| Compound | Symmetry | System | experiment | Method | Remark | Result |
|---|---|---|---|---|---|---|
| 2H-WSe₂ | - | Hᵢ defect | - | r2SCAN+rVV10 with HSE06 band edges | - | 300 K emission peak width (FWHM) for capture of a VBM hole by the 0 charge state 0.24 eV |
| KCuScF₆ | C2, no. 5 | - | - | r2SCAN+U | - | heat of formation -3.20 eV per atom |
| Y₃Cu₂Al₉ | Immm, no. 71 | - | - | r²SCAN | - | volume per atom 18.3 Å³ per atom |
| SrSnSe₂ | Cm, no. 8 | hole carriers | - | HSE06 + spin-orbit coupling | - | max. power factor/τ (Seebeck magnitude ≥ 100 μV/K, T = 300 K) 2.9 ×10¹⁰ W/(m K² s); max. power factor/τ (Seebeck magnitude ≥ 100 μV/K, T = 600 K) 11 ×10¹⁰ W/(m K² s); max. power factor/τ (Seebeck magnitude ≥ 100 μV/K, T = 900 K) 52 ×10¹⁰ W/(m K² s) |
| MgAl₂O₄ spinel | Fd3̄m, no. 227 | - | refractive index 1.71 (spinel, single crystal, at 589 nm, refractometer) | HSE06 | of the electrons alone, at long wavelengths | refraction index 1.69; Δn 0.000 |
| AgCu₂GaTe₄ | I4̄2m, no. 121 | - | - | r2SCAN+rVV10 | metallic, and in good metals electrons carry most of the heat | bulk/shear modulus ratio 5.88; speed of sound (longitudinal) 3.36 km s⁻¹; shear wave velocity 1.25 km s⁻¹; average sound velocity 1.42 km s⁻¹; TD 141 K; amorphous limit of the lattice thermal conductivity 0.36 W/m·K |
| TlBiO4 | Cmmm | - | - | HSE06 | doubtful: the cells may differ in a second way, such as a distortion that only some of them made, so their differences needn't come from the stated change | volume per atom 14.1 Å³ per atom |
| InSbS3 | Pnma | In 3d5/2 core level | - | HSE06 | - | EB measured from E_VBM 440.68 eV |
| TlAgHg₂Cl₈ | P1̄, no. 2 | - | - | r2SCAN+rVV10 | - | calculated Eg^dir 1.03 eV; calculated SOC-corrected band gap 0.95 eV |
| Rb₄Bi₃UTe₈ | R3̄m, no. 166 | - | - | r2SCAN+rVV10 | - | heat of formation -0.85 eV per atom |
| AgSnO(PO₄) | C2/c, no. 15 | Ag_Sn defect | - | DD-RSH-CAM | - | transition level ε(-2/-3) measured from the VBM 4.44 eV; transition level ε(-2/-3) measured down from the CBM 0.66 eV |
| Fm3̄m Ag (100) deposited on P2₁/c Ca₃WO₆ (001) | - | - | - | r2SCAN+rVV10 | this method failed a lab check: work of separation | work per unit area to separate the interface into two free surfaces 0.904 J m⁻² |
| BaZrV2O8 | P-3m1 | - | - | HSE06 | - | calculated bandgap 4.55 eV |
| Zn₂CoTeO₆ | C2/c, no. 15 | at 600 K | - | r2SCAN+U | - | grain-interior phonon thermal conductivity parallel to a at 100 nm grain size 2.3 W/m·K; lattice thermal conductivity κL of an individual 100 nm crystallite along the b axis 3.5 W/m·K; κL along c in a single 100 nm grain 4.3 W/m·K |
| NaLi2P | Fm-3m | - | - | vdW-DF-cx | - | calculated lowest direct bandgap 2.205 eV |
| FrRbAs₃ | Fmmm, no. 69 | - | - | r2SCAN+rVV10 | - | formation energy relative to the convex hull 1 meV per atom; D_calc 4.69 g cm⁻³; formation energy with SOC -0.539 eV per atom |
| Cu₃TaS₂Te₂ | Cmm2, no. 35 | - | - | PBEsol | - | calculated bandgap 1.15 eV |
| Ca₄Sb₂S | I4̄2d, no. 122 | hole carriers | - | r2SCAN + spin-orbit coupling | - | maximum PF/τ at 300 K 3.4 ×10¹⁰ W/(m K² s); maximum PF/τ at 600 K 11 ×10¹⁰ W/(m K² s); maximum PF/τ at 900 K 17 ×10¹⁰ W/(m K² s) |
| cubic BaZrO₃ | Pm3̄m, no. 221 | - | - | r²SCAN | - | B0 163 GPa |
| ZnNiTiO₄ | P4₁22, no. 91 | - | - | r2SCAN+U | - | electron effective mass mn* (density of states) 2.0 mₑ; effective density of states for electrons at T = 300 K 7e+19 cm^-3; energy of the next same-spin conduction band above the lowest conduction band 0.17 eV; effective mass of holes 9.6 mₑ; valence band DOS mass 9.9 mₑ; effective DOS Nv (T = 300 K) 7.8e+20 cm^-3 |
| Ca₂Ni₁₇ | R3̄m, no. 166 | - | - | r²SCAN | - | Vzz at the Ca nucleus 1.11 ×10²¹ V/m²; (Vxx − Vyy)/Vzz at the Ca site 0.00; Ca quadrupolar coupling magnitude 1.10 MHz; highest nuclear quadrupole resonance frequency of calcium 0.235 MHz |
| double perovskite Sr₂AlNbO₆ | - | +2.25% biaxial strain in the (111) plane | - | BEEF-vdW | doubtful: the result may have an error that comes from the set-up or the analysis | hole effective mass mh* harmonically averaged over directions 1.287 mₑ |
| Ti3Au5 | P4/mmm | - | - | r²SCAN | - | stiffness matrix element C11 173 GPa; stiffness matrix element C12 173 GPa; stiffness matrix element C13 121 GPa; stiffness matrix element C33 235 GPa; stiffness matrix element C44 70.7 GPa; stiffness matrix element C66 107 GPa |
| Ta4CrRu3 | P4/mmm | - | - | r²SCAN | - | mean imaginary dielectric constant ε₂ due to interband transitions at wavelengths of 800 to 2500 nm 35 |
| FeCuO | P4/nmm | sheet, 1 layer | - | LDA | not the ground state; doubtful | cleavage energy 0.83 J m⁻² |
| Nb₂VFe₃Ir₃Ni₃ | P1̄, no. 2 | - | - | SevenNet-l3i5 (machine-learned potential) | - | heat of formation -0.29 eV per atom |
| BiSbSe₂Te | P2₁/m, no. 11 | at 1 GPa | - | rVV10 | - | lowest zone-center optical phonon frequency (negative if imaginary) 37.74 1/cm |
| Hf2Cr4Zn3C3 | C2/c | - | - | r²SCAN | - | Cr–C nearest-neighbor distance 1.97 Å; Hf–C nearest-neighbor distance 2.25 Å; dNN(Zn–Zn) 2.59 Å |
| InGe | P4/mmm, no. 123 | - | - | PBEsol | - | volume per atom 21.6 Å³ per atom |
| Rb₄PtSi₂O₇ | P1̄, no. 2 | - | - | r²SCAN | - | B0 37 GPa |
| IrRh₂NiAl₄ | R3̄m, no. 166 | (101̄0) surface, 3.6 Å film | - | r²SCAN | - | mean nearest-neighbour distance 2.422 Å; film thickness measured between the outermost atomic centers 2.517 Å; shortest interatomic distance d_min 2.330 Å |
| ZrNbO₄F | P222₁, no. 17 | - | - | r²SCAN | signs depend on the cell's orientation | e14 -0.07 C/m2; e25 0.03 C/m2; e36 -0.08 C/m2 |